Simulation summary

At the HSE06 level, tetragonal Ca2Ir2GaSi in P4mm shows a unit cell volume (6 atoms) of 122.7 Å³ and a volume per atom of 20.45 Å³.
According to r²SCAN, tetragonal Cr3MnAl2 in P4mm has a volume of the conventional unit cell of 81.90 Å³, a number of atoms in the cell of 6 and a volume per atom of 13.65 Å³.
At the PET-OMAD-S (machine-learned potential) level, trigonal MgCdS2 in P3m1 shows a cell volume of 94.55 Å³ and a number of formula units Z of 1.
At the r²SCAN+U level, ZnCoGe2O6 in P21/c shows a cell volume of 463.6 Å³ and a number of atoms in the cell of 40.
At the PBE0 level, cubic Cs2TiF6 in Fm-3m shows a unit cell volume of 774.4 Å³, a number of atoms in the cell of 36 and a volume per atom of 21.51 Å³.
At the PBEsol level, BaSrCo4P8 in P4/mmm shows a cell volume V of 232.9 Å³ and a number of formula units Z of 1.
At the PBEsol level, trigonal InGa2As3 in P3m1 shows a cell volume V (6 atoms) of 147.2 Å³ and a volume per atom of 24.54 Å³.
At the r²SCAN level, monoclinic CuAuSe2S2 in P21/m shows a unit cell volume (Z = 2) of 255.6 Å³.
According to MACE-MPA-0 (machine-learned potential), rhombohedral HgPb in R-3m has a cell volume V (hexagonal axes) of 173.2 Å³, a number of formula units Z of 3 and a volume per atom of 28.87 Å³.
According to r²SCAN+U, monoclinic MnMoO4 in C2/m has a cell volume V (Z = 8) of 643.2 Å³.
At the r²SCAN level, rhombohedral NaIrO2 in R-3m shows a unit-cell volume (hexagonal axes, Z = 3) of 132.6 Å³.
According to r²SCAN, rhombohedral Sb has a cell volume (hexagonal axes, 6 atoms) of 189.5 Å³ and a volume per atom of 31.58 Å³.
At the r²SCAN level, trigonal MgZn2O3 in P-3m1 shows a volume of the conventional unit cell (Z = 2) of 115.3 Å³.
According to HSE06, CdSc3Ag2 in P4/mmm has a volume of the conventional unit cell (6 atoms) of 125.1 Å³.
According to r²SCAN, orthorhombic La5Ni6In11 in Cmmm has a unit cell volume (Z = 2) of 966.2 Å³ and a volume per atom of 21.96 Å³.
At the EAM (force field) level, tetragonal MoPt4Ni3 in I4/mmm shows a unit-cell volume of 213.9 Å³, a number of formula units Z of 2 and a volume per atom of 13.37 Å³.